Y$_{16}$C$_{7}$PS$_{8}$ (space group P$\bar{1}$) / HSE06 / unit cell volume 616.3 Å³ / number of atoms in the cell 32
Zn$_{3}$MgS$_{2}$Se$_{2}$ (space group Pm) / r2SCAN / unit cell volume (8 atoms) 175.4 Å³
PtMg$_{2}$P (space group P6$_{3}$/mmc) / PBEsol / unit cell volume 134.2 Å³ / number of atoms in the cell 8
NiCr2O4 (space group Fd-3m) / r2SCAN / unit cell volume (Z = 8) 570.6 Å³